{"formula": "Fm-3m ScS(100)/Pnma CaMnO3(010) stack", "xc": "r2SCAN+rVV10", "shortest nearest-neighbour distance across the interface [Å]": 2.00, "interfacial dipole [eV]": -3.30}
{"formula": "xenotime yttrium orthophosphate", "sg": "I4_1/amd", "case": "V_{O}", "xc": "DD-RSH-CAM", "remark": "further charges may be stable", "ε(0/+2) − E_v [eV]": 4.54, "E_c − ε(0/+2) [eV]": 5.50, "ε(−1/0) − E_v [eV]": 8.47, "E_c − ε(−1/0) [eV]": 1.57}
{"formula": "Sr-Mg-In compound SrMg2In4", "sg": "I4/mmm", "xc": "DFT-r2SCAN", "interband ε_2 at 3 eV": 11, "interband ε_2 at 5 eV": 2.3}
{"formula": "Zr-Ti-Ag compound ZrTiAg", "sg": "P4/nmm", "case": "(100) face, 10.4 Å thin film", "xc": "PBEsol+DMFT", "largest long-lived d-shell local moment in the paramagnetic state [μ_B]": 0.546, "maximum short-time (τ = 0) d-shell moment [μ_B]": 1.763, "quasiparticle mass enhancement": 1.188}
{"formula": "krautite MnHAsO4·H2O", "xc": "r2SCAN+U+rVV10", "ΔH_f [eV/atom]": -1.45}
{"formula": "PdAs2O6", "sg": "P-31m", "xc": "DFT-r2SCAN", "distance to the convex hull [meV/atom]": 0.0, "theoretical density [g/cm3]": 6.15}
{"formula": "Mn-Co-Ga compound Mn15Co4Ga", "sg": "P4/mmm", "xc": "DFT-r2SCAN", "Mn-3d N(E_F) per eV per Mn atom": 0.67, "Co-3d N(E_F) per eV per Co atom": 0.34, "Ga-4s N(E_F) per eV per Ga atom": 0.091, "Ga-4p N(E_F) per eV per Ga atom": 0.33}
{"formula": "Ba4SbSe2", "sg": "I4_1/amd", "xc": "r2SCAN+rVV10", "mean atoms-in-molecules (AIM) basin volume for Ba [Å^3]": 32.9, "mean atoms-in-molecules (AIM) basin volume for Sb [Å^3]": 65.3, "mean atoms-in-molecules (AIM) basin volume for Se [Å^3]": 44.9}
{"formula": "Pd3B (palladium boride)", "sg": "Imm2", "xc": "DFT-r2SCAN", "Pd–B nearest-neighbor distance [Å]": 2.13}
{"formula": "Y2ZrS5 (yttrium zirconium sulfide)", "sg": "Pnma", "xc": "MPB, on r2SCAN+rVV10 with the gap of HSE06", "shortest anomalous-dispersion wavelength λ_min of a waveguide [nm]": 720}
{"formula": "Cr5Ge3 (chromium germanide)", "sg": "I4/mcm", "xc": "BEEF-vdW", "D(E) averaged from about 0.4 eV below to about 0.4 eV above E_F [states/eV per atom]": 1.092}
{"formula": "TaNb2W8", "sg": "C2/m", "case": "(100) surface, 7.8 Å film", "xc": "PET-MAD-S 1.6 (machine-learned potential)", "surface energy [J/m²]": 3.39}